{"formula": "Na2CaZnAs2", "sg": "Pmc21", "xc": "DFT-r2SCAN", "electron effective mass along the a axis [mₑ]": 0.098, "m_e* along c [mₑ]": 0.11, "electron effective mass along b [mₑ]": 0.14}
{"formula": "Hf15O32Si", "sg": "P1", "xc": "DFT-r2SCAN", "m_e* (23° from a*) [mₑ]": 4.8, "m_e* (17° from [001]) [mₑ]": 7.1, "electron effective mass m_e* (19° off the b-axis) [mₑ]": 13}
{"formula": "F5HgPd", "sg": "C2/c", "xc": "DFT-r2SCAN", "m_e* (11° from a*) [mₑ]": 1.0, "electron effective mass along b [mₑ]": 1.8, "m_e* (11° from [001]) [mₑ]": 4.1}
{"formula": "Ba4YCuW2O12", "sg": "P4/mmm", "xc": "DFT-r2SCAN", "effective mass of electrons in the (001) plane [mₑ]": 0.48}
{"formula": "AgAsS2", "sg": "C2/c", "xc": "DFT-r2SCAN", "m_e* at 8° from [101] [mₑ]": 0.41, "electron effective mass along b [mₑ]": 1.4, "m_e* at 8° from [10−1] [mₑ]": 3.0}
{"formula": "MnNa4O6Zn", "sg": "C2", "xc": "r2SCAN+U", "m_e* at 4° from [101] [mₑ]": 4.5, "electron effective mass along b [mₑ]": 4.9, "m_e* at 7° from [10−1] [mₑ]": 16}
{"formula": "AsCdCl6Cs", "sg": "P312", "xc": "r2SCAN+rVV10", "effective mass of electrons in the (001) plane [mₑ]": 2.3, "m_e* along c [mₑ]": 2.2}
{"formula": "CrF5In", "sg": "Immm", "xc": "r2SCAN+U", "electron effective mass along the a axis [mₑ]": 0.70, "electron effective mass along b [mₑ]": 0.75, "m_e* along c [mₑ]": 1.3}
{"formula": "La2N6PuSr3", "sg": "C2/m", "xc": "DFT-r2SCAN", "electron effective mass along b [mₑ]": 4.2, "m_e* (20° from a*) [mₑ]": 4.2, "m_e* (20° from [001]) [mₑ]": 6.2}
{"formula": "Br2Cs2I2Pb", "sg": "I4/mmm", "xc": "r2SCAN+rVV10", "effective mass of electrons in the (001) plane [mₑ]": 0.23, "m_e* along c [mₑ]": 3.3}
{"formula": "Ba3La2MoO9", "sg": "P-3m1", "xc": "DFT-r2SCAN", "effective mass of electrons in the (001) plane [mₑ]": 1.2, "m_e* along c [mₑ]": 2.1}
{"formula": "FrH2Na", "sg": "P4/nmm", "xc": "DFT-r2SCAN", "effective mass of electrons in the (001) plane [mₑ]": 0.44, "m_e* along c [mₑ]": 0.46}